formula; space group; case; method; calculated band gap [eV]
cristobalite-type BPO4; I-4, #82; geometry optimized with r2SCAN; an optimally tuned hybrid; 11.78